formula & space group & functional & HSE06 hole complexity factor & hole mass m$_h$ along the lowest-mass direction with the HSE06 hybrid functional [m0] & largest eigenvalue of the HSE06 hole effective mass tensor [m0] & smallest HSE06-calculated vertical energy distance from the hole band to the next band near the VB edge [eV] & assured valence-band Fermi surface complexity factor N$_v$*K* from HSE06 & assured DOS mass m$_d$* for holes from HSE06 [m0] \\
\hline
monoclinic Zn$_2$Sn$_2$Sb$_3$P & C2, monoclinic & hybrid DFT (HSE06) & 1.1 & 0.10 & 0.72 & 0.08 & 1.1 & 0.22 \\